[GGA-PBEsol] InGa4AlSb6 (space group P3m1): conventional cell volume (Z = 1) = 356.5 Å³
[DFT-LDA] AlN (space group P63/mmc): unit cell volume (4 atoms) = 58.37 Å³, volume per atom = 14.59 Å³
[SCAN] Tl4CdHgSi2Se8 (space group P-42m): unit-cell volume = 437.2 Å³, number of atoms in the cell = 16
[r2SCAN+U] KMnO(PO4) (space group Pna21): unit cell volume = 802.6 Å³, number of formula units Z = 8
[GGA-PBEsol] Fr2LuAgI6 (space group Fm-3m): cell volume (40 atoms) = 1645 Å³
[r2SCAN meta-GGA] LiHf3N4 (space group R-3m): cell volume V (hexagonal axes) = 277.0 Å³, number of atoms in the cell = 24, volume per atom = 11.54 Å³
[BEEF-vdW] Cs2CdClI3 (space group Immm): cell volume V (14 atoms) = 659.3 Å³, volume per atom = 47.10 Å³
[r2SCAN+D3(BJ)] Zr2I5Br (space group Amm2): cell volume V = 604.0 Å³, number of formula units Z = 2